Computed values

Tl2TeS3 [Pnma]
functional: r2SCAN+rVV10
ρ_calc: 5.44 g/cm3
energy above the convex hull of competing phases: 76 meV/atom
E_coh per atom: 2.95 eV atom⁻¹

cubic K4H3Cl [Pm-3m]
functional: rev-vdW-DF2
ρ_calc: 1.56 g/cm3
energy above the convex hull of competing phases: 35 meV/atom

rhombohedral SrSiF6 [R-3m]
functional: r²SCAN
ρ_calc: 4.10 g/cm3
energy above the convex hull of competing phases: -106 meV/atom
E_coh per atom: 5.28 eV atom⁻¹

orthorhombic SbOCl [Pnma]
functional: r²SCAN
ρ_calc: 3.84 g/cm3
energy above the convex hull of competing phases: 28 meV/atom
E_coh per atom: 3.49 eV atom⁻¹
experiment: SbOCl (P21/c): density 4.36 g/cm³ (single crystal, X-ray density from cell, X-ray diffraction)